DFT results

| formula | symmetry | case | functional | remark | result | expt. |
|---|---|---|---|---|---|---|
| CaAc2Si2 | P4/mbm | - | r2SCAN | - | mean atoms-in-molecules (AIM) basin volume for Ca 16.4 Å³; mean atoms-in-molecules (AIM) basin volume for Ac 31.7 Å³; mean atoms-in-molecules (AIM) basin volume for Si 33.9 Å³ | - |
| Pb2ScNbO6 | P4/mmm | - | PBEsol+U | - | volume 13.3 A^3/atom | - |
| Cu3CrTe4 | P-43m | (111) surface plane | r2SCAN | on the Cr side of (111), O next to Cr, H to Te | kinetic barrier to dissociative adsorption of H2O gas with the r2SCAN meta-GGA 0.01 eV; r²SCAN barrier height ΔE‡ for dissociating adsorbed H2O 0.82 eV; TS energy for H2O bond scission calculated with the r2SCAN meta-GGA 0.01 eV; E_ads(dissociated H2O, adjacent fragments, r2SCAN) -0.38 eV | - |
| Ba3In2O5F2 | I4/mmm | valence-band holes | HSE06 with spin–orbit coupling | - | thermoelectric power at 300 K and a carrier density of 1e+18 cm⁻³ 563 μV K⁻¹; thermoelectric power at 300 K and a carrier density of 1e+19 cm⁻³ 365 μV K⁻¹; thermoelectric power at 300 K and a carrier density of 1e+20 cm⁻³ 168 μV K⁻¹; thermoelectric power at 300 K and a carrier density of 1e+21 cm⁻³ 26 μV K⁻¹ | - |
| LaNiP | P63/mmc | P-site O, 1 out of 12 | PBEsol+DMFT | - | largest long-lived d-shell local moment in the paramagnetic state 0.050 μB; maximum instantaneous local moment of a d shell 0.998 μB | - |
| chalcopyrite CuAlSe2 | - | Cu-site Cr, growth conditions giving the lowest defect formation energy | r²SCAN with HSE06 band edges | - | E_f(q = +2, EF = E_VBM) 0.81 eV; E_f(q = +1, EF = E_VBM) 0.26 eV; E_f(q = 0, EF = E_VBM) 1.15 eV; E_f(q = -1, EF = E_VBM) 3.85 eV | - |
| Ba3SnTeS4 | Cmcm | K on Ba's site, site 8f at 0 0.35 0.02, in the growth that favours it most | r²SCAN+rVV10 with HSE06 band edges | further charges may be stable | E_form (EF at midgap) -0.06 eV | - |
| ZrRhIn2 | Cmcm | - | r2SCAN | - | imaginary dielectric function ε2 (interband only) at 0.5 eV 46; imaginary dielectric function ε2 (interband only) at 0.75 eV 38; imaginary dielectric function ε2 (interband only) at 1 eV 34; imaginary dielectric function ε2 (interband only) at 1.25 eV 36; imaginary dielectric function ε2 (interband only) at 1.5 eV 34; imaginary dielectric function ε2 (interband only) at 2 eV 26 | - |
| NaH3Se2O6 | P21/c | - | r2SCAN | - | E_hull 0.0 meV/atom; cohesive energy Ec 3.59 eV atom⁻¹; calculated density 3.24 g/cm^3 | density = 3.18 g/cm³ (298 K, X-ray density, X-ray diffraction) |
| LaAlH6 | R-3m | (10-10) surface, ending in H over 2 H and LaAl, from the bulk band edges | HSE06 | - | surface IP 6.43 eV | - |
| Fe4RuRh15 | P4/mmm | - | r2SCAN | - | E_form -0.08 eV atom⁻¹ | - |
| Y5Pt2Sb | I4/mcm | (001) surface plane, terminated by half a plane of Sb over 2 Y | r2SCAN | - | surface energy σ 0.84 J/m² | - |
| alpha-La2S3 | - | - | r²SCAN+rVV10 | - | E_hull 0.0 meV/atom; cohesive energy Ec 6.08 eV atom⁻¹; calculated density 4.98 g/cm^3 | density = 4.93 g/cm³ (type A); La2S3 (phase not stated): cohesive energy = 683.6 kcal/mol |
| non-crystalline Al26.6Sr11.2Si3.7O58.5 | - | - | r²SCAN+rVV10 | a learned potential made the glass | constant-volume specific heat (harmonic approximation, 500 K) 0.771 kJ/(kg K); constant-volume specific heat (harmonic approximation, 600 K) 0.808 kJ/(kg K) | - |
| BaTaNbO6 | Cm | +1.5% uniaxial strain along [001] | PBEsol | - | softest optical mode frequency at q = 0 (negative if unstable) 82.55 cm^-1; mean electronic dielectric constant ε∞ 4.064; mean long-wavelength refractive index 2.016 | - |
| CaPtSe6 | P-1 | in the unit cell of BaPtSe6 | PBEsol | - | softest optical mode frequency at q = 0 (negative if unstable) -44.51 cm^-1 | - |